DFT results

Q: What does r²SCAN+rVV10 give for Tl2HgSe4 (space group Pmn21)?
A: The total magnetic moment is 0.00 μB per formula unit.

Q: What does LDA+U give for cubic perovskite LaCoO3 (remark: doubtful)?
A: The total magnetic moment is 0.00 μB per formula unit.